First-principles data

[PBEsol] La2NiN2 in Fmmm, no. 69: near-Fermi-level density of states (DOS, window half-width ≈ 0.4 eV) = 0.421 states/eV per atom, arithmetic mean of the Voigt and Reuss shear moduli = 56.17 GPa, Young's modulus (Voigt–Reuss–Hill average) = 146.1 GPa, ν_VRH = 0.300, longitudinal wave speed c_L in a polycrystal = 5.176 km/s, transverse wave speed c_T in a polycrystalline solid = 2.766 km/s
[r2SCAN] YbRu2Ge2 in I4/mmm: ρ = 9.76 g/cm3